Computed values

## ScGaN2 (P3m1)
PBEsol results
unit-cell volume (4 atoms): 51.15 Å³
volume per atom: 12.79 Å³

## Ta<sub>6</sub>PtSn (Pm-3, #200)
TPSS results
unit cell volume: 142.9 Å³
number of atoms in the cell: 8